According to HSE06, AuAlAt4 [I-4] has a calculated band gap of 2.28 eV. At the HSE06 level, C14H12BrNO2 [Pc] shows a calculated band gap of 2.89 eV. According to HSE06, BeCdPb2As4 [I-4] has a calculated band gap of 0.00 eV. According to HSE06, MgCdTi2O6 [R3] has a calculated band gap of 4.84 eV. According to HSE06, CoTi5N6 [C2/m] has a calculated band gap of 0.00 eV. According to DD-RSH-CAM, CsN3 [P4/mmm] has a calculated band gap of 6.93 eV. According to HSE06, double perovskite Ca2AlTaO6 has a calculated band gap of 5.91 eV. At the B3LYP level, AuRh15(BO3)16 [P-1] shows a calculated band gap of 1.96 eV. As measured, unstrained Cu3N (Pm-3m) has a band gap of 1.75 eV. At the HISS level, anti-ReO3 Cu3N (+1.6% equibiaxial strain in (110)) shows a calculated band gap of 1.21 eV. According to HSE06, Rb2Al2PbSn [P4mm] has a calculated band gap of 0.00 eV. At the r2SCAN+rVV10+SOC level, In2GaAlSb4 [I-42m] shows a calculated band gap of 0.26 eV. According to HISS, Sb3Te2Se2 [C2/m] has a calculated band gap of 0.00 eV. At the HSE06 level, CsScV2S7 [C2] shows a calculated band gap of 2.15 eV. At the r2SCAN level, Cr4FeIr4 [Imm2] shows a calculated band gap of 0.00 eV. At the N12-SX level, Cs2K2AuCl3 [P4/mmm] shows a calculated band gap of 3.90 eV. According to HSE06, CaCu3Ga2Ru2O12 [C2/m] has a calculated band gap of 1.23 eV. At the HSE06+D3(BJ) level, HfTe2 [R-3m] shows a calculated band gap of 0.00 eV. At the DD-r2SCANH with spin-orbit coupling level, CaMg2Sb2 [Fdd2] shows a calculated band gap of 1.18 eV. According to HSE06, Cs2RbTl3Cl6 [C2/m] has a calculated band gap of 4.42 eV. In the lab, InN (zincblende, F-43m) at ambient pressure shows a band gap of 0.61 eV (direct). At the r2SCANh level, zinc-blende InN (under an applied pressure of 5 GPa) shows a calculated band gap of 0.59 eV. According to HSE06, V3O4F2 [P21] has a calculated band gap of 1.44 eV. According to LC-ωPBE, Fr5CuO2Po [P4/mmm] has a calculated band gap of 6.04 eV. According to r2SCAN, corrected for spin-orbit coupling, LiCa3OsO6 [R-3c] has a calculated band gap of 1.19 eV. At the HSE06 level, ordered Mg0.2Zn0.8Se [I-4] shows a calculated band gap of 2.58 eV.